First-principles data

CrMo₅Nb₆ (No. 71) by r²SCAN → magnetic moment 0.00 μB per atom
Ga₂SeO₆ (No. 136) by r²SCAN+rVV10 → magnetic moment 0.00 μB per atom
NbNaRbCl₆ (No. 163) by r²SCAN+rVV10 → magnetic moment 0.11 μB per atom
Ga₁₅ScS₁₆ (No. 156) by HSE06+D3 → magnetic moment 0.00 μB per atom